Computed values

InLaNY$_{2}$ (P4/mmm, #123) | DFT-r2SCAN | density of states at the Fermi level 0.41 per eV per atom
Cl$_{5}$Li$_{2}$Pd (Cmcm, #63) | r2SCAN+rVV10 | density of states at the Fermi level 0.071 per eV per atom
Cr$_{3}$N$_{2}$ (C2/m, #12) | DFT-r2SCAN | density of states at the Fermi level 0.40 per eV per atom
Au$_{2}$HfPt (Pmmn, #59) | DFT-r2SCAN | density of states at the Fermi level 0.38 per eV per atom
AlBTa$_{2}$ (P6$_{3}$/mmc, #194) | DFT-r2SCAN | density of states at the Fermi level 0.24 per eV per atom
Hf3ZrN4 (P63/mmc) | DFT-r2SCAN | density of states at the Fermi level 0.21 per eV per atom
As$_{3}$BiPd$_{4}$Sr$_{2}$ (P-4m2, #115) | DFT-r2SCAN | density of states at the Fermi level 0.45 per eV per atom
Ba10Sb4O3 (I4/mmm) | r2SCAN+rVV10 | density of states at the Fermi level 0.42 per eV per atom
MoPt2-type CrNi$_{2}$ | DFT-r2SCAN | density of states at the Fermi level 0.92 per eV per atom
Ge$_{3}$Lu$_{3}$Ni$_{2}$ (Cmcm, #63) | DFT-r2SCAN | density of states at the Fermi level 0.29 per eV per atom
Ga$_{3}$La$_{3}$Ni$_{2}$ (P-62m, #189) | DFT-r2SCAN | density of states at the Fermi level 0.77 per eV per atom
YCoZn (Pnma) | DFT-r2SCAN | density of states at the Fermi level 0.67 per eV per atom
CaAg2Si2 (P4/nmm) | DFT-r2SCAN | density of states at the Fermi level 0.36 per eV per atom
Ga$_{3}$GeSr$_{2}$Zn$_{4}$ (P-4m2, #115) | DFT-r2SCAN | density of states at the Fermi level 0.36 per eV per atom
Ba$_{4}$GaPd (C2/c, #15) | DFT-r2SCAN | density of states at the Fermi level 0.55 per eV per atom
Ca$_{4}$Rh$_{7}$Sb$_{6}$ (Im-3m, #229) | DFT-r2SCAN | density of states at the Fermi level 0.38 per eV per atom
Ba$_{4}$InPd (C2/c, #15) | DFT-r2SCAN | density of states at the Fermi level 0.63 per eV per atom
B2 TlTm | DFT-r2SCAN | density of states at the Fermi level 0.72 per eV per atom
Ti3VFe8 (R3m) | DFT-r2SCAN | density of states at the Fermi level 0.95 per eV per atom
Co$_{4}$Pt$_{3}$Rh (C2/m, #12) | DFT-r2SCAN | density of states at the Fermi level 0.68 per eV per atom
Ca$_{3}$N$_{3}$Os (P6$_{3}$/m, #176) | DFT-r2SCAN | density of states at the Fermi level 0.26 per eV per atom
Li$_{3}$NiO$_{8}$P$_{2}$ (C2/m, #12) | r2SCAN+U | density of states at the Fermi level 0.19 per eV per atom
CoMn (R-3m, #166) | DFT-r2SCAN | density of states at the Fermi level 0.77 per eV per atom
MnZn$_{3}$Zr$_{4}$ (P4/mmm, #123) | DFT-r2SCAN | density of states at the Fermi level 0.55 per eV per atom